crystal	symmetry	functional	isochoric heat capacity (50 K) [J/(mol K)]	isochoric heat capacity (100 K) [J/(mol K)]	isochoric heat capacity (200 K) [J/(mol K)]	isochoric heat capacity (298 K) [J/(mol K)]	isochoric heat capacity (600 K) [J/(mol K)]	isochoric heat capacity (1000 K) [J/(mol K)]
RuY3O6	R-3, no. 148	DFT-r2SCAN	23	78	159	198	234	244
Ni2Rb2TeO6	C2/m, no. 12	r2SCAN+U	42	99	178	219	257	268
Cu2Mg2Ca3As4	P-3m1, no. 164	DFT-r2SCAN	74	172	239	257	270	273
AuK2P	Cmcm, no. 63	r2SCAN+rVV10	46.4	74.0	90.8	95.6	98.8	99.2
Ca2InVO6	P21/c	DFT-r2SCAN	26	82	160	198	234	244
CdMg4S5	I-4m2, no. 119	DFT-r2SCAN	50	115	193	221	242	247
Mg2Si2As3P	C2, no. 5	DFT-r2SCAN	40.0	90.4	151.2	174.4	192.8	196.8
K2Te2O5	P21/c, no. 14	DFT-r2SCAN	54.9	109.8	161.1	185.4	211.5	219.6
AlGdO3	R-3c, no. 167	DFT-r2SCAN	14.5	34.5	69.5	91.5	114.5	120.5
Pd2Mn	Pnma, no. 62	DFT-r2SCAN	22.8	51.3	67.5	71.4	74.1	74.4
Ca4Ti4O11	P1	r2SCAN+U	42	148	302	374	445	464
LaYO2CN2	P3m1, no. 156	DFT-r2SCAN	21.0	60.9	107.8	129.5	154.7	165.2
RuB2-type OsB2	-	DFT-r2SCAN	6.9	17.7	34.5	48.3	66.0	71.4
α-Ti2Se	-	DFT-r2SCAN	10.8	37.2	61.2	68.1	73.2	74.1
SnCdAg2SeS3	Cm, no. 8	r2SCAN+rVV10	80.8	130.4	173.6	186.4	196.0	198.4
GaTaNi2	Fm-3m, no. 225	DFT-r2SCAN	32.8	68.8	90.0	95.2	98.8	99.2